Simulation summary

With HSE06 hybrid DFT, we obtain for rhombohedral Ba3Sn2Te6 (R-3c) a unit cell volume (hexagonal axes) of 2826 Å³ and a number of atoms in the cell of 66.